Task: estimate the vdW-DF2 result for CdSrBaBr6 [Imm2].
Answer: lowest optical phonon frequency at Γ (imaginary shown as negative) -42.47 cm^-1

Q: What does DFT (r2SCAN) give for Ag3Sn2Si3P6 [I-43m]?
A: The ε(0) is 23.8.